Simulation summary

We ran r²SCAN on Ti2RhGe2 in P4/mbm and found that its avg. Bader charge (Ti) is 1.34 e, its avg. Bader charge (Rh) is -1.02 e and its avg. Bader charge (Ge) is -0.83 e.
When MgCr2F12 in P-1 is calculated with r2SCAN+U+rVV10, the Curie temperature TC is 7.5 K, the mean-field estimate of the ordering temperature is 11 K, the Curie-Weiss temperature θCW is 11 K, the magnon bandwidth is 11 meV, the spin wave stiffness D is 16 meV Å² and the A_exch is 0.07 pJ/m.
When pyrite-type ZnSe2 in Pa-3 is calculated with HSE06, the phonon thermal conductivity in the direction of highest conductivity at 300 K from HSE06 Boltzmann transport calculations is 1.49 W/mK.
When sulfuryl azide fluoride in Cc is calculated with r2SCAN+rVV10 shifted to the HSE06 gap, the principal refractive index at 589 nm (axis nearly normal to the ab plane) is 1.49, the nb(589 nm) is 1.62 and the index of refraction at 9° to the a-axis for a wavelength of 589 nm is 1.89.
When SrCaSn2As2 in P4mm is calculated with r2SCAN+rVV10, the DOS at the Fermi level is 0.26 per eV per atom.
We ran r²SCAN on the zinc monoxide (010) surface in Pbca (slab thickness = 9.6 Å) and found that its surface energy is 0.93 J/m².
We ran r²SCAN on AcGaHfO5 in C2/c and found that its shortest Ga–O distance is 1.85 angstrom, its shortest Hf–O distance is 2.01 angstrom and its shortest Ac–O distance is 2.44 angstrom.
When HoAgTe2 in P-421m is calculated with r2SCAN with spin–orbit coupling (remark: The undoped crystal's own electrons and holes change the coefficient by 10 μV/K or more up to 10¹⁸ per cm³ at 900 K, and the second set's often at heavier doping and lower temperature too. Those values hang on the gap, and on giving electrons and holes the same relaxation time. r2SCAN usually makes a gap too narrow. In the DFT code and without spin-orbit coupling, HSE06 gives these bands a gap of 1.42 eV), the conductivity-to-relaxation-time ratio (undoped, a direction, 600 K) is 0.00022 ×10¹⁸ per Ω m s, the conductivity-to-relaxation-time ratio (undoped, a direction, 900 K) is 0.012 ×10¹⁸ per Ω m s, the intrinsic c-axis conductivity normalised by the relaxation time τ at 600 K is 0.00033 ×10¹⁸ per Ω m s and the intrinsic c-axis conductivity normalised by the relaxation time τ at 900 K is 0.019 ×10¹⁸ per Ω m s.
We ran r²SCAN on Y4ZnIn in P4/mmm and found that its cell volume per atom is 27.8 Å^3/atom.
When HgCdGeSe4 in I-4 is calculated with r2SCAN+rVV10, the first-order pressure coefficient of the electronic gap is 16.6 meV/GPa, the theoretical dE_g/d ln V is -0.63 eV, the theoretical V(∂Eg^dir/∂V) is -0.63 eV and the bulk modulus of elasticity is 37.8 GPa.
We ran HSE06 on C11H17Br2InN4OS in P-1 and found that its theoretical Eg^dir is 2.77 eV and its theoretical fundamental gap including spin–orbit effects is 2.68 eV.
We ran r²SCAN on the ErSb–Ge(100) interface and found that its γ_int is 0.84 J/m².